Computed values

Within GGA-PBEsol, Ru2AgCu3 (Amm2) is found to have a density of electronic states g(E) within roughly 0.2 eV on either side of the Fermi level of 1.213 states/eV per atom, a Hill shear modulus of 52.40 GPa, a VRH-averaged elastic modulus E of 144.4 GPa, a Poisson's ratio (Voigt–Reuss–Hill average) of 0.378, a longitudinal acoustic velocity (polycrystalline average) of 5.043 km/s and a transverse sound velocity v_t of the polycrystalline aggregate of 2.231 km/s.
Within LDA (VWN), MnAl (Pm-3m) (+2.4% biaxial strain in the (001) plane) is found to have a density of electronic states g(E) within roughly 0.2 eV on either side of the Fermi level of 0.965 states/eV per atom, a ⟨v_F⟩ of 2.823 10⁵ m/s, a degree of spin polarisation around E_F of -78.98 % and a largest on-site spin moment of 1.784 Bohr magnetons. In experiments on unstrained MnAl (τ, P4/mmm), the ordered moment is 1.94 μB (for Mn).
Within HSE, CuHf3N4 (Pm-3m) is found to have a density of electronic states g(E) within roughly 0.2 eV on either side of the Fermi level of 0.250 states/eV per atom.
InGa2N2As (P3m1) (pressure: 15 GPa) was studied in r²SCAN, where its density of electronic states g(E) within roughly 0.2 eV on either side of the Fermi level equals 0.068 states/eV per atom.
Within GGA-PBEsol, the (0001) surface of Co2Si3 (P-3m1) (9.3 Å film) (remark: doubtful: a missing or small moment may come from starting with too little spin, or none) is found to have a density of electronic states g(E) within roughly 0.2 eV on either side of the Fermi level of 0.687 states/eV per atom.
Ni2Si (P6_3/mmc) (at the lattice parameters of Pd2Si) was studied in optB86b-vdW, where its density of electronic states g(E) within roughly 0.2 eV on either side of the Fermi level equals 0.777 states/eV per atom and its largest on-site spin moment equals 0.000 Bohr magnetons.
CuAl8 (I4/mmm) was studied in HISS, where its density of electronic states g(E) within roughly 0.2 eV on either side of the Fermi level equals 0.272 states/eV per atom.
Within r2SCAN+D3(BJ), Sr2LuWO6 (C2/m) ([100], [010] shear strain component = +2.25%) is found to have a density of electronic states g(E) within roughly 0.2 eV on either side of the Fermi level of 0.351 states/eV per atom, an E_strained − E_unstrained of 0.927 meV atom⁻¹ and a stress in shear of 1.007 GPa.
Ti3Cu (P4/mmm) was studied in LDA, where its density of electronic states g(E) within roughly 0.2 eV on either side of the Fermi level equals 0.933 states/eV per atom and its ⟨v_F⟩ equals 2.113 10⁵ m/s.
YSe (Fm-3m) (at the lattice parameters of YS) was studied in GGA-PBEsol, where its density of electronic states g(E) within roughly 0.2 eV on either side of the Fermi level equals 0.415 states/eV per atom, its ⟨v_F⟩ equals 9.747 10⁵ m/s, its Hill shear modulus equals 51.30 GPa, its VRH-averaged elastic modulus E equals 137.8 GPa, its C11 equals 376.0 GPa and its C12 equals 31.44 GPa.
TaMo7 (I4/mmm) was studied in MS-PBEl, where its density of electronic states g(E) within roughly 0.2 eV on either side of the Fermi level equals 0.520 states/eV per atom.
Within MS-B86bl, Sc4PAsBi2 (P2/m) (pressure: 1 GPa) is found to have a density of electronic states g(E) within roughly 0.2 eV on either side of the Fermi level of 0.244 states/eV per atom.
MnNiZn4Cd2 (P4/mmm) was studied in vdW-DF-cx, where its density of electronic states g(E) within roughly 0.2 eV on either side of the Fermi level equals 0.394 states/eV per atom, its degree of spin polarisation around E_F equals -13.54 % and its largest on-site spin moment equals 3.173 Bohr magnetons.
Within r²SCAN, HfAg5 (P4/mmm) (+2% biaxial strain in (001), no Poisson relaxation) is found to have a density of electronic states g(E) within roughly 0.2 eV on either side of the Fermi level of 0.560 states/eV per atom, an E_strained − E_unstrained of 9.334 meV atom⁻¹ and an average in-plane stress (tensile positive) of 3.854 GPa.
fluorite-type PtAl2 was studied in OFR2, where its density of electronic states g(E) within roughly 0.2 eV on either side of the Fermi level equals 0.395 states/eV per atom and its ⟨v_F⟩ equals 9.892 10⁵ m/s.
Ta4MoPd (P4/mmm) was studied in r2SCAN+SOC, where its density of electronic states g(E) within roughly 0.2 eV on either side of the Fermi level equals 0.856 states/eV per atom.